| Crystal | Space group | Theory | Result |
|---|---|---|---|
| K2MoI4O14 | C2/c, monoclinic | DFT-r2SCAN | average Bader charge of K 0.89 e; average Bader charge of Mo 2.79 e; average Bader charge of I 2.71 e; average Bader charge of O -1.10 e |
| TaRh4Pt2 | P1, triclinic | DFT-r2SCAN | average Bader charge of Ta 1.71 e; average Bader charge of Rh -0.15 e; average Bader charge of Pt -0.56 e |
| Mn5NiRh4 | P4/mmm, tetragonal | DFT-r2SCAN | average Bader charge of Mn 0.77 e; average Bader charge of Ni -0.51 e; average Bader charge of Rh -0.83 e |
| Pt3Ag | P4/mmm, tetragonal | DFT-r2SCAN | average Bader charge of Pt -0.08 e; average Bader charge of Ag 0.24 e |
| ScRuAl4 | Pmma, orthorhombic | DFT-r2SCAN | average Bader charge of Sc 1.50 e; average Bader charge of Ru -4.94 e; average Bader charge of Al 0.86 e |
| Rb2Cr3As3 | Amm2, orthorhombic | DFT-r2SCAN | average Bader charge of Rb 0.76 e; average Bader charge of Cr 0.69 e; average Bader charge of As -1.20 e |
| MnPd6Au2 | P-1, triclinic | DFT-r2SCAN | average Bader charge of Mn 1.02 e; average Bader charge of Pd -0.10 e; average Bader charge of Au -0.22 e |
| SrVO3 | P-1, triclinic | r2SCAN+U | average Bader charge of Sr 1.66 e; average Bader charge of V 2.08 e; average Bader charge of O -1.25 e |
| KLuO2 | R-3m, rhombohedral | DFT-r2SCAN | average Bader charge of K 0.81 e; average Bader charge of Lu 2.14 e; average Bader charge of O -1.47 e |
| CeScGe | I4/mmm, tetragonal | DFT-r2SCAN | average Bader charge of Ce 1.17 e; average Bader charge of Sc 0.99 e; average Bader charge of Ge -2.16 e |
| Mg14ZrBi | P-6m2, hexagonal | DFT-r2SCAN | average Bader charge of Mg 0.56 e; average Bader charge of Zr -5.13 e; average Bader charge of Bi -2.60 e |
| Mg5FeRh6 | Immm | DFT-r2SCAN | average Bader charge of Mg 1.59 e; average Bader charge of Fe 0.64 e; average Bader charge of Rh -1.43 e |
| ordered Mg0.5Zn0.5Ga | P4/mmm, tetragonal | DFT-r2SCAN | average Bader charge of Mg 1.59 e; average Bader charge of Zn -0.37 e; average Bader charge of Ga -0.61 e |
| V6RhCu | Pm-3, cubic | DFT-r2SCAN | average Bader charge of V 0.56 e; average Bader charge of Rh -2.05 e; average Bader charge of Cu -1.28 e |
| Ag3Sn | Fm-3m, cubic | DFT-r2SCAN | average Bader charge of Ag -0.07 e; average Bader charge of Sn 0.22 e |
| Zn3In2O6 | P21/m, monoclinic | DFT-r2SCAN | average Bader charge of Zn 1.31 e; average Bader charge of In 1.91 e; average Bader charge of O -1.29 e |
| MnNi14As | P4/mmm | DFT-r2SCAN | average Bader charge of Mn 0.68 e; average Bader charge of Ni -0.03 e; average Bader charge of As -0.19 e |
| Y6RhAl2 | P-62m, hexagonal | DFT-r2SCAN | average Bader charge of Y 1.23 e; average Bader charge of Rh -2.98 e; average Bader charge of Al -2.21 e |
| Sb(SO4)2 | P-3m1 | r2SCAN+rVV10 | average Bader charge of Sb 2.79 e; average Bader charge of S 4.07 e; average Bader charge of O -1.37 e |
| LaPdPtSb2 | P4/nmm, tetragonal | DFT-r2SCAN | average Bader charge of La 1.64 e; average Bader charge of Pd -0.65 e; average Bader charge of Pt -1.24 e; average Bader charge of Sb 0.12 e |
| CaAgAuSi2 | I-4m2, tetragonal | DFT-r2SCAN | average Bader charge of Ca 1.43 e; average Bader charge of Ag -0.30 e; average Bader charge of Au -0.94 e; average Bader charge of Si -0.10 e |
| Ti4MnBi2 | I4/mcm, tetragonal | DFT-r2SCAN | average Bader charge of Ti 1.07 e; average Bader charge of Mn -1.72 e; average Bader charge of Bi -1.27 e |
| Ta4Fe3 | P6/mmm, hexagonal | DFT-r2SCAN | average Bader charge of Ta 0.45 e; average Bader charge of Fe -0.60 e |
| MnRuAl2 | P4/mmm, tetragonal | DFT-r2SCAN | average Bader charge of Mn -0.38 e; average Bader charge of Ru -2.67 e; average Bader charge of Al 1.52 e |